When Ni2CuSb (space group Fm-3m) is calculated with r²SCAN, the volume of the unit cell (16 atoms) is 208.0 Å³ and the volume per atom is 13.00 Å³.

When Al₃SbPAs (space group P3m1) is calculated with PBE, the volume of the unit cell is 148.1 Å³ and the number of atoms in the cell is 6.